{"compound": "YI₃", "space_group": "R3̄, no. 148", "system": "conduction electrons", "method": "r²SCAN + spin-orbit coupling", "600 K Seebeck coefficient when doped to 1e+18 carriers per cubic centimeter [μV K⁻¹]": -763, "600 K Seebeck coefficient when doped to 1e+19 carriers per cubic centimeter [μV K⁻¹]": -564, "600 K Seebeck coefficient when doped to 1e+20 carriers per cubic centimeter [μV K⁻¹]": -366, "600 K Seebeck coefficient when doped to 1e+21 carriers per cubic centimeter [μV K⁻¹]": -168}
{"compound": "LiBeN", "space_group": "P21/c", "system": "holes", "method": "HSE06 + spin-orbit coupling", "600 K Seebeck coefficient when doped to 1e+18 carriers per cubic centimeter [μV K⁻¹]": 734, "600 K Seebeck coefficient when doped to 1e+19 carriers per cubic centimeter [μV K⁻¹]": 536, "600 K Seebeck coefficient when doped to 1e+20 carriers per cubic centimeter [μV K⁻¹]": 338, "600 K Seebeck coefficient when doped to 1e+21 carriers per cubic centimeter [μV K⁻¹]": 151}